At the r2SCAN with HSE06 band edges level, Al_Zr in zircon (ZrSiO4) (in the growth that favours it most) shows an E_form (E_F at midgap) of 1.69 eV. According to r2SCAN+rVV10 with HSE06 band edges, Re_Mo in MoWSe4 [#35] (in the growth that favours it most) has an E_form (E_F at midgap) of 0.65 eV. At the r2SCAN+rVV10 with HSE06 band edges level, H_i in AlPS4 [#112] (in the growth that favours it most) (remark: further charges may be stable) shows an E_form (E_F at midgap) of 1.93 eV. At the r2SCAN with HSE06 band edges level, O_i in ThOSe [#129] (in the growth that favours it most) (remark: further charges may be stable) shows an E_form (E_F at midgap) of 2.24 eV. At the r2SCAN with HSE06 band edges level, F_Se in Be3ZnSe4 [#215] (in the growth that favours it most) shows an E_form (E_F at midgap) of 2.25 eV. According to r2SCAN+rVV10 with HSE06 band edges, Se vacancy in Mg2TeSe [I-42d] (in the growth that favours it most) (remark: further charges may be stable) has an E_form (E_F at midgap) of 1.55 eV. At the r2SCAN+rVV10 with HSE06 band edges level, Va_H in C4H5N9Zn [#14] (site 4e at 0.15 0.63 0.75, in equilibrium with the phases into which the crystal would decompose) shows an E_form (E_F at midgap) of 0.94 eV. According to r2SCAN+rVV10 with HSE06 band edges, F on O's site in C8H7KO2S [P21/c] (site 4e at 0.1 0.06 0.66, in equilibrium with the phases into which the crystal would decompose) (remark: further charges may be stable) has an E_form (E_F at midgap) of 2.04 eV.